We ran GLLB-SC on ordered Mg0.75Cd0.25S (space group P-43m) and found that its calculated smallest direct gap is 4.831 eV. When electrons in Sr2ZnWO6 (space group P21/c) is calculated with HSE06 with spin–orbit coupling, the Seebeck coefficient at 600 K (doping 1e+18 per cm³) is -792 μV/K, the Seebeck coefficient at 600 K (doping 1e+19 per cm³) is -594 μV/K, the Seebeck coefficient at 600 K (doping 1e+20 per cm³) is -396 μV/K and the Seebeck coefficient at 600 K (doping 1e+21 per cm³) is -206 μV/K. When AlGa2Nb (space group I-4m2) is calculated with DFT (r2SCAN), the volume is 16 Å³ per atom. We ran DFT (r2SCAN) on AlHf4Ni15 (space group P4/mmm) and found that its net spin moment (with spin-orbit coupling) is 0.29 μB per formula unit. When ordered Sn0.375Ge0.625S (space group Cm) (Cm order with 38% unlike pairs) is calculated with DFT (PBEsol), the energy relative to the Cm order with 25% unlike pairs is 0.091 meV/atom. When MnO4Pt (space group P21/c) is calculated with r²SCAN+U, the calculated least direct gap is 0.73 eV and the calculated band gap with spin-orbit coupling is 0.39 eV. When SiSn (space group R3m) is calculated with hybrid DFT (HSE06), the calculated band gap is 1.0 eV. We ran hybrid DFT (HSE06) on a vacant barium site in BaLa2O4 (space group Fd-3m) and found that its transition level above valence band (+2/+1) is 0.33 eV, its transition level below conduction band (+2/+1) is 4.50 eV, its transition level above valence band (+1/0) is 1.16 eV, its transition level below conduction band (+1/0) is 3.68 eV, its transition level above valence band (0/-2) is 1.35 eV and its transition level below conduction band (0/-2) is 3.49 eV.